Calculated properties

Interstitial nitrogen in Y2Si2O7 (P2_1/m, monoclinic) was studied in r2SCAN, against HSE06's band edges, where its donor energy level below the bottom of the conduction band equals 5.20 eV, its acceptor charge transition level referenced to the VBM equals 3.38 eV and its deepest defect energy level (above the VBM or below the CBM, whichever is closer) equals 3.38 eV.
Within r2SCAN, against HSE06's band edges, a copper substitutional on titanium in Sr2Ti3O8 (C2/m, monoclinic) is found to have a donor energy level below the bottom of the conduction band of 3.21 eV, an acceptor charge transition level referenced to the VBM of 1.55 eV and a deepest defect energy level (above the VBM or below the CBM, whichever is closer) of 1.82 eV.
Within a hydrogen-like model (on r2SCAN's band mass), interstitial chlorine in Bi2O2S (Pnnm, orthorhombic) (remark: a hydrogen-like estimate) is found to have a donor energy level below the bottom of the conduction band of 0.00 eV.
Interstitial hydrogen in MgBe3Te4 (P-4m2, tetragonal) was studied in r2SCAN+rVV10, against HSE06's band edges, where its donor energy level below the bottom of the conduction band equals 1.93 eV, its acceptor charge transition level referenced to the VBM equals 0.69 eV, its deepest defect energy level (above the VBM or below the CBM, whichever is closer) equals 0.69 eV and its ΔE_form(H_i, q = +1) at the VBM equals 1.39 eV.
Within r2SCAN, against HSE06's band edges, interstitial Cl in MgCdSi2P4 (I-4) is found to have a donor energy level below the bottom of the conduction band of 0.58 eV and a deepest defect energy level (above the VBM or below the CBM, whichever is closer) of 0.58 eV.
Within r2SCAN, against HSE06's band edges, interstitial Zn in GaAl7O12 (R-3) is found to have a donor energy level below the bottom of the conduction band of 1.58 eV, an acceptor charge transition level referenced to the VBM of 6.49 eV and a deepest defect energy level (above the VBM or below the CBM, whichever is closer) of 1.58 eV.
A nitrogen monovacancy in KZr2N3 (I4/mmm, tetragonal) was studied in a hydrogen-like model (on r2SCAN's band mass) (remark: a hydrogen-like estimate), where its donor energy level below the bottom of the conduction band equals 0.01 eV.